{"compound": "MnFeAs2", "space_group": "Pmc21", "method": "DFT (r2SCAN)", "remark": "not an altermagnet", "maximum spin polarization of the current over all directions [%]": 0.00, "max. AM spin splitting [eV]": 0.00, "average altermagnetic spin splitting [eV]": 0.000}
{"compound": "monoclinic SrN2", "space_group": "C2/c", "method": "DFT (r2SCAN)", "remark": "not an altermagnet", "maximum spin polarization of the current over all directions [%]": 0.00, "max. AM spin splitting [eV]": 0.00, "average altermagnetic spin splitting [eV]": 0.000}
{"compound": "orthorhombic MoPO4", "space_group": "Cmcm", "method": "r²SCAN+U", "remark": "not an altermagnet", "maximum spin polarization of the current over all directions [%]": 0.00, "max. AM spin splitting [eV]": 0.00, "average altermagnetic spin splitting [eV]": 0.000}